Simulation summary

crystal; symmetry; theory; result
C9 Cs1; #191; r²SCAN; cell volume (Z = 8) 1098 Å³
C2 Ga1 S1 Zr4; #187; LDA; cell volume (Z = 1) 124.4 Å³
O8 Ta1 Ti1 Zr2; #21; GGA-PBEsol; "cell volume 318.4 Å³; number of formula units Z 2; volume per atom 13.27 Å³"
Zr4Pt3NiGe4; R3m; GGA-PBEsol; cell volume (hexagonal axes, Z = 3) 668.4 Å³
Cd1 Mg1 Te2; #156; LDA; "cell volume 133.0 Å³; number of atoms in the cell 4"
Ba1 Ca1 Hf2 O6; #123; r²SCAN; "cell volume 139.4 Å³; number of formula units Z 1"
S3 Si1 Sr1; #221; TM; "cell volume 98.79 Å³; number of formula units Z 1"
Hf2Nb2WC5; R-3m; PET-OMAD-S (machine-learned potential); cell volume (hexagonal axes, 30 atoms) 337.9 Å³
CrFe4B2Si; I4/mcm; GGA-PBEsol; cell volume (Z = 4) 305.6 Å³
F5 Mn3 O1; #8; r2SCAN+U; "cell volume 446.8 Å³; number of atoms in the cell 36"
Al5 As4 In1 P2; #8; r²SCAN; cell volume (24 atoms) 548.7 Å³
titanium orthosilicate; #186; r2SCAN+rVV10; "cell volume 245.6 Å³; number of atoms in the cell 12"